With r²SCAN, we obtain for Tl in contact with AlGaSb2(001) an interface energy of 0.470 J/m².

Calculations on CsNp(PO4)2 (space group P-3) with r²SCAN+U yield a nearest neighbours (P–O) of 1.48 Å, a nearest neighbours (Np–O) of 2.14 Å and a nearest neighbours (Cs–O) of 3.22 Å.

With r²SCAN, we obtain for CuCrTiS4 (space group Ima2) a bulk modulus of 97 GPa.

Calculations on ZrNbO3N (space group P21) with r²SCAN yield a bulk modulus of 214 GPa.

Calculations on YNiSn intermetallic (space group P-62m) with r²SCAN yield a wavelength (dip in reflectance) of 500 nm and a reflectance (dip in reflectance) of 43 %.

Calculations on palladium zirconium telluride (PdZrTe2) (space group P3m1) with r²SCAN+rVV10 yield an electrons per atom (filled shells, Pd 4d) of 9.2, a band centre from the valence band top (filled shells, Pd 4d) of -4.32 eV, an electrons per atom (filled shells, Zr 4d) of 2.8, a band centre from the valence band top (filled shells, Zr 4d) of -3.22 eV, an electrons per atom (filled shells, Te 5s) of 1.8 and a band centre from the valence band top (filled shells, Te 5s) of -11.85 eV.

With r²SCAN, we obtain for CaLa4Zn5 intermetallic (space group P4/mmm) a states at the Fermi level of 0.77 per eV per atom.

Calculations on silver manganese chromium selenide (AgMnCr4Se8) (space group F-43m) with r²SCAN yield a log moment slope with log volume of 0.46 and a hydrostatic bulk modulus of 73.1 GPa.

With r²SCAN, we obtain for niobium vanadium arsenide (Nb2V3As2) (space group C2/m) a shear modulus of 77.7 GPa, a Young's modulus of 205 GPa, a Poisson ratio of 0.32, a density of 7.61 g/cm³, a hydrostatic bulk modulus of 185 GPa and a universal anisotropy index of 0.80.

With r²SCAN, we obtain for ZrTiBi intermetallic (space group I4/mmm) a quadrupole coupling size (Ti) of 22.3 MHz, a highest NQR line (Ti) of 4.76 MHz, a field gradient Vzz (Bi) of -3.54 ×10²¹ V/m², a field gradient's asymmetry (Bi) of 0.68, a quadrupole coupling size (Bi) of 36.1 MHz and a highest NQR line (Bi) of 5.78 MHz.

Calculations on NaCl-type scandium antimonide with Eliashberg theory (on r²SCAN's linear response, with PBEsol's spin-orbit correction) yield a Sommerfeld coefficient γ in r2SCAN, with any correction for spin-orbit coupling of 0.75 mJ/(mol K²), a superconducting temperature by anisotropic Eliashberg theory in r2SCAN, with any correction for spin-orbit coupling of 0.0 K, an electron-phonon coupling λ in r2SCAN, with any correction for spin-orbit coupling of 0.10, a superconducting temperature by isotropic Eliashberg theory in r2SCAN, with any correction for spin-orbit coupling of 0.0 K, a product of λ and the phonons' mean square energy of 46.6 meV² and a logarithmic mean energy of the phonons that couple in r2SCAN, with any correction for spin-orbit coupling of 18.2 meV.

Calculations on NaAg2Br2Cl (space group Cmc21) with r²SCAN+rVV10 yield an energy above hull of 116 meV/atom, a cohesive energy of 2.85 eV/atom and a density of 4.07 g/cm³.

With r²SCAN+U, we obtain for strontium copper iron oxide (Sr2CuFeO6) (space group P4/mmm) a nearest neighbours (Fe–O) of 1.90 Å, a nearest neighbours (Cu–O) of 1.92 Å and a nearest neighbours (Sr–O) of 2.67 Å.

With r²SCAN+D3(BJ), we obtain for W3S5Te (space group Cm) an energy of formation of -0.8 eV per atom.

With HSE, we obtain for BeZn3O4 (space group I-42m) (at 5 GPa) a lattice constant a of 4.346 Å, a lattice constant c of 8.543 Å, a density of 5.540 g/cm³, a mean distance to the nearest neighbour of 1.764 Å, a shortest distance from Be to its first shell of neighbours of 1.649 Å and a longest distance from Be to its first shell of neighbours of 1.649 Å.

With r²SCAN+U, we obtain for copper iron oxide (CuFe3O6) (space group R3) a net moment of 0.3 μB per atom.

With r²SCAN, we obtain for Mg2Rh3Al5 intermetallic (space group R-3m) a bulk modulus of 140 GPa.

With r²SCAN, we obtain for Pd5AuIn3 (space group P63/mcm) a unscreened plasma energy of free electrons of 5.20 eV, a least unscreened plasma energy over polarisations of 5.00 eV, a lowest plasmon of 11.29 eV, a plasmonic quality −ε1/ε2 at 633 nm of 0.74, a sunlight absorbed by an opaque piece of 32 % and a daylight through a 10 nm film of 40 %.

With r²SCAN with HSE06 band edges, we obtain for S on O's site in Ga2O3 (space group Pbcn) (site 8d at 0.15 0.39 0.4, in the growth that favours it most) (remark: further charges may be stable) a formation energy with Fermi level in mid gap of 2.66 eV.

With r²SCAN+U, we obtain for GaUCl5 (space group C2/c) an electron mass (along [101]) of 44 m_e.

With r²SCAN+DMFT at 600 K with a fixed double counting, we obtain for FeCo2Zn (space group Fm-3m) (double counting: fixed, bands: r2scan, kelvin: 600) a magnetic ions' share of the states at the poorer edge of the gap by DMFT, taken as 0 if there is no gap or a wide band sets it of 0.00 % and a mean lasting moment of the Fe atoms by DMFT of 2.46 μB.

With PET-OMat-S (machine-learned potential), we obtain for hafnium magnesium nitride (Hf2MgN) (space group Cmcm) (on the lattice of Hf2ZnN) (remark: without LO-TO splitting) a top optical phonon of 565 cm⁻¹.

With r²SCAN, we obtain for CdCuOS (space group P4/nmm) (+0.75% biaxial strain in the (100) plane) a lattice constant c of 9.025 Å, a density of 5.679 g/cm³, a mean distance to the nearest neighbour of 2.310 Å, a shortest distance from Cu to its first shell of neighbours of 1.928 Å, a longest distance from Cu to its first shell of neighbours of 1.941 Å and a strain normal to the (100) plane of -0.489 %.

Calculations on KTl2OsCl8 (space group P2/m) with r²SCAN+rVV10 yield a field gradient Vzz (K) of -1.37 ×10²¹ V/m², a field gradient's asymmetry (K) of 0.71, a quadrupole coupling size (K) of 2.00 MHz, a highest NQR line (K) of 1.08 MHz, a field gradient Vzz (Tl) of 15.6 ×10²¹ V/m² and a field gradient's asymmetry (Tl) of 0.69.